Calculated properties

CuClF₂ in #2
functional: r2SCAN+rVV10
number of electrons in occupied 3d states per Cu atom: 9.1
copper 3d band centre (filled states only, valence band top at zero): -2.44 eV
number of electrons in occupied 3p states per Cl atom: 4.8
chlorine 3p band centre (filled states only, valence band top at zero): -2.71 eV
number of electrons in occupied 2p states per F atom: 5.7
fluorine 2p band centre (filled states only, valence band top at zero): -4.73 eV

B19 IrW in #51
functional: a learned potential, quasi-harmonic to first order, on a structure that the potential relaxed and DFT didn't
linear thermal expansion coefficient α_c at 300 K calculated with a machine learning interatomic potential: 5.6 ppm/K

FePoBr6 in P-1
functional: r2SCAN+U+rVV10
E_above_hull: 39 meV per atom
volumetric mass density: 4.83 g/cc
energy of formation including the spin-orbit interaction: -0.538 eV per atom

CaN in #12, (001) slab, terminated by Ca over N
functional: DFT (r2SCAN)
surface LUMO depth below the bulk conduction band minimum: 0.21 eV
mean of the two principal surface stresses (tension positive): 0.6 N/m

AlZnIrTi in #216, temperature: 300 K
functional: DFT (r2SCAN)
third- to second-order force ratio F_3/F_2 in percent at classical thermal displacements: 14
percentage contribution of four-phonon processes to the scattering of heat-carrying phonons: 23
coherence contribution to lattice thermal conductivity in percent: 4

Zr2NbZn in P4/mmm
functional: DFT (r2SCAN)
incompressibility: 110 GPa

a-(Sn₀.₇₄Si₀.₂₆)O₂
functional: r2SCAN+rVV10
remark: a learned potential made the glass; this method failed its lab check; its conductivities tend to be low
thermal conductivity (Allen-Feldman, 300 K): 0.670 W m⁻¹ K⁻¹
coefficient of thermal diffusivity at 300 K: 0.296 mm²/s

ScMg₂Cl₆ in #2
functional: r2SCAN+rVV10
hole effective mass parallel to the layers: 6.9 m_0
m_dh*: 5.2 m_0
effective valence band density of states (300 K): 3e+20 cm⁻³
energy offset ΔE to the next same-spin valence band: 0.45 eV